At the r2SCAN level, Ca2MnRh4Sb3 (P-4m2, No. 115) shows a g(E_F) of 0.50 per eV per atom.